Computed values

crystal & space group & theory & remark & result \\
\hline
chalcopyrite silver aluminum sulfide & I-42d, no. 122 & r2SCAN+D3 & - & cell volume V 334.2 Å³; number of formula units Z 4 \\
trigonal Ga2AlSb3 & P3m1, no. 156 & PBEsol+D3(BJ) & - & cell volume V (6 atoms) 169.5 Å³ \\
rhombohedral H2SnWO6 & R-3, no. 148 & PET-OMAD-S (machine-learned potential) & - & cell volume V (hexagonal axes) 266.1 Å³; number of formula units Z 3; volume per atom 8.870 Å³ \\
monoclinic BaCaMn4Bi4 & Pm, no. 6 & DFT-HSE06 & not the ground state; doubtful: it relaxed to a cell whose proportions differ from the given one's by over 8% & cell volume V 299.8 Å³; number of atoms in the cell 10; volume per atom 29.98 Å³ \\
tetragonal CrNi9Si2 & P4/mmm, no. 123 & DFT-r2SCAN & - & cell volume V (Z = 1) 126.8 Å³ \\
rhombohedral InAlS3 & R-3c, no. 167 & MACE-MPA-0 (machine-learned potential) & - & cell volume V (hexagonal axes, Z = 6) 590.7 Å³; volume per atom 19.69 Å³ \\
monoclinic Li2PbSnS2Se2 & C2, no. 5 & PET-OMat-S (machine-learned potential) & - & cell volume V (16 atoms) 396.0 Å³ \\
trigonal BaCa2I6 & P-31m, no. 162 & PET-MAD-S 1.6 (machine-learned potential) & - & cell volume V 413.9 Å³; number of atoms in the cell 9; volume per atom 45.99 Å³ \\
hexagonal In4PN3 & P6_3mc, no. 186 & DFT-r2SCAN & - & cell volume V (16 atoms) 284.8 Å³; volume per atom 17.80 Å³ \\
tetragonal rubidium aluminate (RbAlO2) & I-42d, no. 122 & DFT-PBEsol & - & cell volume V 246.2 Å³; number of formula units Z 4 \\
hexagonal HfZrSnN & P-6m2, no. 187 & MACE-MPA-0 (machine-learned potential) & - & cell volume V (Z = 2) 136.7 Å³ \\
tetragonal MgNi2Al & P4/mmm, no. 123 & DFT-PBEsol & - & cell volume V (4 atoms) 50.10 Å³; volume per atom 12.52 Å³ \\
rhombohedral CaAl2P2 & R-3m, no. 166 & PET-OMAD-S (machine-learned potential) & - & cell volume V (hexagonal axes) 314.0 Å³; number of formula units Z 3 \\
trigonal CoNiSe2 & P-3m1, no. 164 & DFT-PBE & - & cell volume V 61.17 Å³; number of atoms in the cell 4; volume per atom 15.29 Å³ \\
Tl6Sb5Bi & P-4m2 & DFT-PBE & - & cell volume V (Z = 1) 478.4 Å³; volume per atom 39.86 Å³ \\
trigonal LiAg3Se2 & P-3m1, no. 164 & r2SCAN+D4 & - & cell volume V (Z = 2) 255.5 Å³ \\